First-principles data

DD-RSH-CAM run on GaAl3O6 in R-3, Mg on Ga's site (remark: further charges may be stable) finished: trap level Et − Ev (1-/0) = 2.16 eV, trap depth Ec − Et (1-/0) = 6.56 eV
HSE06 run on monoclinic HfO2, nearest-neighbor Mg(Hf)–S(O) pair (remark: Mg_Hf–S_O(+6) may not be converged; Mg_Hf–S_O(+4) may not be converged) finished: trap level Et − Ev (4+/6+) = 0.69 eV, trap depth Ec − Et (4+/6+) = 5.00 eV
HSE06 run on Sb2O3 in Pccn, Sn on Sb's site (remark: further charges may be stable) finished: trap level Et − Ev (1-/1+) = 0.81 eV, trap depth Ec − Et (1-/1+) = 2.39 eV
r2SCAN with HSE06 band edges run on hexagonal BaGeTeO6 in P-6c2, No. 188, Al(Ge) defect (remark: further charges may be stable) finished: trap level Et − Ev (1-/0) = 1.82 eV, trap depth Ec − Et (1-/0) = 3.12 eV
r2SCAN+rVV10 with HSE06 band edges run on triclinic Ge4Se3S in P-1, No. 2, S(Ge) defect, 2i position, fractional coordinates 0.24, 0.87, 0.38 finished: trap level Et − Ev (2-/0) = 0.61 eV, trap depth Ec − Et (2-/0) = 0.84 eV
r2SCAN with HSE06 band edges run on fergusonite LaNbO4 in C2/c, F on O's site, site 8f at 0.15 0.29 0.66 finished: trap level Et − Ev (0/1+) = 4.18 eV, trap level Et − Ev (1-/0) = 4.66 eV
r2SCAN with HSE06 band edges run on NaPbB5O9 in P21/c, B vacancy, site 4e at 0.41 0.56 0.13 finished: trap level Et − Ev (1+/2+) = 0.46 eV, trap depth Ec − Et (1+/2+) = 5.48 eV, trap level Et − Ev (0/1+) = 1.96 eV, trap depth Ec − Et (0/1+) = 3.99 eV, trap level Et − Ev (1-/0) = 2.21 eV, trap depth Ec − Et (1-/0) = 3.74 eV
r2SCAN with HSE06 band edges run on trigonal Ca3SeS2 in P-3m1, No. 164, V(Ca) defect, at (0, 0, 0), Wyckoff 1a finished: trap level Et − Ev (2-/1-) = 0.69 eV, trap depth Ec − Et (2-/1-) = 2.42 eV
r2SCAN+rVV10 with HSE06 band edges run on rhombohedral ZnInAsTe in R3m, No. 160, Eu(In) defect (remark: further charges may be stable) finished: trap level Et − Ev (1-/0) = 0.74 eV, trap depth Ec − Et (1-/0) = 0.28 eV
DD-RSH-CAM run on tetragonal ZnGa2Se4 in P-42m, No. 111, H(i) defect finished: trap level Et − Ev (1-/1+) = 2.19 eV, trap depth Ec − Et (1-/1+) = 0.41 eV
r2SCAN with HSE06 band edges run on orthorhombic La3CuO2S3 in Pnma, No. 62, Mg(La) defect, 4c site (0.29, 0.25, 0.39) (remark: further charges may be stable) finished: trap level Et − Ev (1-/0) = 0.12 eV, trap depth Ec − Et (1-/0) = 1.71 eV
DD-RSH-CAM run on tetragonal perovskite BaTiO3, Zr(Ba) defect (remark: further charges may be stable; By its imaginary polar vibration the perfect crystal would distort at 0 K, and these numbers are for the undistorted form) finished: trap level Et − Ev (1+/2+) = 3.36 eV
HSE06 run on cubic Li3TlTiS4 in P-43m, No. 215, Co(Li) defect (remark: further charges may be stable) finished: trap level Et − Ev (0/1+) = 2.08 eV, trap depth Ec − Et (0/1+) = 1.52 eV
HSE06 run on SrCa5O6 in C2/m, Fe on Ca's site, site 4h at 0 0.17 0.5 finished: trap level Et − Ev (1+/2+) = 0.37 eV, trap depth Ec − Et (1+/2+) = 4.82 eV, trap level Et − Ev (0/1+) = 2.34 eV, trap depth Ec − Et (0/1+) = 2.85 eV, trap level Et − Ev (1-/0) = 4.74 eV, trap depth Ec − Et (1-/0) = 0.46 eV
r2SCAN with HSE06 band edges run on monoclinic Zr(PO4)F in C2/c, No. 15, H(i) defect finished: trap level Et − Ev (1-/1+) = 4.26 eV, trap depth Ec − Et (1-/1+) = 1.87 eV
HSE06 run on hexagonal LiMg4Os2H13 in P6_3/mmc, No. 194, V(Mg) defect, Wyckoff 4e, x = 0, y = 0, z = 0.15 (remark: further charges may be stable) finished: trap level Et − Ev (0/2+) = 1.50 eV, trap depth Ec − Et (0/2+) = 3.09 eV, trap level Et − Ev (2-/0) = 2.63 eV, trap depth Ec − Et (2-/0) = 1.96 eV
r2SCAN with HSE06 band edges run on monoclinic Sr4Bi2O9 in P2_1/c, No. 14, H(i) defect (remark: further charges may be stable) finished: trap level Et − Ev (1-/1+) = 1.99 eV, trap depth Ec − Et (1-/1+) = 0.37 eV
r2SCAN with HSE06 band edges run on monoclinic Al7BN8 in Cm, No. 8, V(N) defect, at (0.42, 0, 0.67), Wyckoff 2a finished: trap level Et − Ev (1-/0) = 4.55 eV, trap depth Ec − Et (1-/0) = 0.54 eV
HSE06 run on orthorhombic TiSn3O8 in Immm, No. 71, F(O) defect, Wyckoff position 8m (0.24, 0, 0.19) (remark: further charges may be stable) finished: trap level Et − Ev (0/1+) = 3.14 eV, trap depth Ec − Et (0/1+) = 0.64 eV
HSE06 run on a-O-La-Al (20 at.% La and 20 at.% Al, balance O), Pb(Al) defect, mean of the individual site values (remark: this method failed its lab check; a learned potential made the glass) finished: trap level Et − Ev (0/1+) = 2.29 eV, trap depth Ec − Et (0/1+) = 2.98 eV, trap level Et − Ev (1-/0) = 1.91 eV, trap depth Ec − Et (1-/0) = 3.36 eV, trap level Et − Ev (1-/1+) = 2.10 eV, trap depth Ec − Et (1-/1+) = 3.17 eV
r2SCAN with HSE06 band edges run on rhombohedral TeO3 in R-3c, No. 167, Ni(Te) defect finished: trap level Et − Ev (1+/3+) = 1.09 eV, trap depth Ec − Et (1+/3+) = 1.84 eV, trap level Et − Ev (0/1+) = 1.17 eV, trap depth Ec − Et (0/1+) = 1.76 eV, trap level Et − Ev (1-/0) = 1.49 eV, trap depth Ec − Et (1-/0) = 1.44 eV
DD-RSH-CAM run on monoclinic La2SiO5 in C2/c, No. 15, P(Si) defect, on the 8f position with (x, y, z) = (0.17, 0.4, 0.56) finished: trap level Et − Ev (0/1+) = 6.31 eV, trap depth Ec − Et (0/1+) = 0.98 eV, trap level Et − Ev (1-/0) = 6.72 eV, trap depth Ec − Et (1-/0) = 0.57 eV
r2SCAN+rVV10 with HSE06 band edges run on 3R-MoS2 in R3m, No. 160, H(i) defect finished: trap level Et − Ev (0/1+) = 0.94 eV, trap depth Ec − Et (0/1+) = 0.48 eV, trap level Et − Ev (1-/0) = 1.14 eV, trap depth Ec − Et (1-/0) = 0.28 eV
HSE06 run on ZnO, nearest-neighbor In(Zn)–V(Zn) pair finished: trap level Et − Ev (0/1+) = 0.42 eV, trap depth Ec − Et (0/1+) = 2.11 eV, trap level Et − Ev (1-/0) = 0.80 eV, trap depth Ec − Et (1-/0) = 1.73 eV
HSE06 run on orthorhombic YCuS2 in Pnma, No. 62, H(i) defect finished: trap level Et − Ev (1-/1+) = 1.61 eV, trap depth Ec − Et (1-/1+) = 1.06 eV
r2SCAN with HSE06 band edges run on tetragonal HgBeS2 in I-42d, No. 122, F(S) defect finished: trap level Et − Ev (1-/1+) = 1.58 eV, trap depth Ec − Et (1-/1+) = 0.91 eV
r2SCAN with HSE06 band edges run on rhombohedral Y2(CN2)3 in R-3c, No. 167, Si(N) defect (remark: further charges may be stable) finished: trap level Et − Ev (1+/3+) = 2.00 eV, trap depth Ec − Et (1+/3+) = 3.23 eV, trap level Et − Ev (1-/0) = 3.17 eV, trap depth Ec − Et (1-/0) = 2.06 eV
r2SCAN with HSE06 band edges run on trigonal AgMgGaF6 in P-31c, No. 163, Si(Ga) defect finished: trap level Et − Ev (0/1+) = 4.32 eV, trap depth Ec − Et (0/1+) = 0.24 eV
r2SCAN+rVV10 with HSE06 band edges run on monoclinic GeNb2Te4 in P2_1/c, No. 14, H(i) defect finished: trap level Et − Ev (0/1+) = 0.04 eV, trap depth Ec − Et (0/1+) = 0.20 eV
PBE0 run on hexagonal GeO2, nearest-neighbor Hf(Ge)–Si(Ge) pair finished: trap level Et − Ev (0/1+) = 0.54 eV
r2SCAN with HSE06 band edges run on TbErAg2Se4 in Cmm2, interstitial H (remark: further charges may be stable; 4f levels left out) finished: trap level Et − Ev (1-/1+) = 1.05 eV, trap depth Ec − Et (1-/1+) = 0.77 eV
HSE06 run on orthorhombic Ti3O3N2 in Cmcm, No. 63, N(i) defect (remark: further charges may be stable) finished: trap level Et − Ev (1-/3+) = 1.64 eV, trap depth Ec − Et (1-/3+) = 1.10 eV